Computed values

| crystal | space group | theory | result |
|---|---|---|---|
| Ru8W | I4/mmm, #139 | r²SCAN | volume of the unit cell 248.7 Å³; number of formula units Z 2; volume per atom 13.82 Å³ |
| ordered Mg0.75Zn0.25O | Pm-3m, #221 | PET-OMat-S (machine-learned potential) | unit cell volume 78.31 Å³; number of atoms in the cell 8 |
| HfAg2O3 | C2/m, #12 | r²SCAN | unit cell volume (Z = 4) 360.0 Å³ |
| Mg12Zn7Al2 | P-3 | r²SCAN | unit cell volume (Z = 1) 389.6 Å³ |
| rubidium chlorate | R3m, #160 | optB88-vdW | cell volume (hexagonal axes) 254.7 Å³; number of atoms in the cell 15; volume per atom 16.98 Å³ |
| TlBeHf | Cmcm, #63 | r2SCAN+rVV10 | volume of the conventional unit cell 215.6 Å³; number of formula units Z 4 |
| ScCs3Se3 | C2/m, #12 | r²SCAN | unit-cell volume (Z = 4) 1190 Å³ |
| NbTiGe | P-62m, #189 | GGA-PBEsol | volume of the unit cell (Z = 3) 144.8 Å³ |